According to HSE06 + spin-orbit coupling, holes in Pb2ZrTiO6 (R3m) has a Seebeck coefficient at 300 K (doping 1e+18 per cm³) of 560 μV/K, a Seebeck coefficient at 300 K (doping 1e+19 per cm³) of 362 μV/K, a Seebeck coefficient at 300 K (doping 1e+20 per cm³) of 174 μV/K and a Seebeck coefficient at 300 K (doping 1e+21 per cm³) of 48 μV/K. According to r²SCAN + spin-orbit coupling, p-type carriers in Cu2CdSiTeS3 (Cm) (remark: The undoped crystal's own electrons and holes change the coefficient by 10 μV/K or more up to 10¹⁸ per cm³ at 900 K, and the second set's often at heavier doping and lower temperature too. Those values hang on the gap, and on giving electrons and holes the same relaxation time. r2SCAN usually makes a gap too narrow. HSE06 gives these bands a gap of 1.70 eV) has a Seebeck coefficient at 300 K (doping 1e+18 per cm³) of 611 μV/K, a Seebeck coefficient at 300 K (doping 1e+19 per cm³) of 414 μV/K, a Seebeck coefficient at 300 K (doping 1e+20 per cm³) of 224 μV/K and a Seebeck coefficient at 300 K (doping 1e+21 per cm³) of 77 μV/K. At the HSE06 + spin-orbit coupling level, p-type carriers in orthorhombic KSCN shows a Seebeck coefficient at 300 K (doping 1e+18 per cm³) of 627 μV/K, a Seebeck coefficient at 300 K (doping 1e+19 per cm³) of 429 μV/K, a Seebeck coefficient at 300 K (doping 1e+20 per cm³) of 236 μV/K and a Seebeck coefficient at 300 K (doping 1e+21 per cm³) of 76 μV/K. According to HSE06 + spin-orbit coupling, conduction electrons in Pt5TlAs (P4/mmm) has a Seebeck coefficient at 300 K (doping 1e+18 per cm³) of -2 μV/K, a Seebeck coefficient at 300 K (doping 1e+19 per cm³) of -2 μV/K, a Seebeck coefficient at 300 K (doping 1e+20 per cm³) of -2 μV/K and a Seebeck coefficient at 300 K (doping 1e+21 per cm³) of -4 μV/K. According to HSE06 + spin-orbit coupling, electrons in Ca3SiO5 (P63mc) has a Seebeck coefficient at 300 K (doping 1e+18 per cm³) of -401 μV/K, a Seebeck coefficient at 300 K (doping 1e+19 per cm³) of -210 μV/K and a Seebeck coefficient at 300 K (doping 1e+20 per cm³) of -68 μV/K. According to HSE06 + spin-orbit coupling, p-type carriers in KSbP2S6 (P2_1) has a Seebeck coefficient at 300 K (doping 1e+18 per cm³) of 577 μV/K, a Seebeck coefficient at 300 K (doping 1e+19 per cm³) of 381 μV/K, a Seebeck coefficient at 300 K (doping 1e+20 per cm³) of 203 μV/K and a Seebeck coefficient at 300 K (doping 1e+21 per cm³) of 101 μV/K. At the HSE06 + spin-orbit coupling level, conduction electrons in Sr2CaV2O8 (R-3m) shows a Seebeck coefficient at 300 K (doping 1e+18 per cm³) of -675 μV/K, a Seebeck coefficient at 300 K (doping 1e+19 per cm³) of -477 μV/K, a Seebeck coefficient at 300 K (doping 1e+20 per cm³) of -282 μV/K and a Seebeck coefficient at 300 K (doping 1e+21 per cm³) of -109 μV/K. At the HSE06 + spin-orbit coupling level, holes in BiSb3Te3S3 (Cm) shows a Seebeck coefficient at 300 K (doping 1e+18 per cm³) of 246 μV/K, a Seebeck coefficient at 300 K (doping 1e+19 per cm³) of 104 μV/K and a Seebeck coefficient at 300 K (doping 1e+20 per cm³) of 56 μV/K.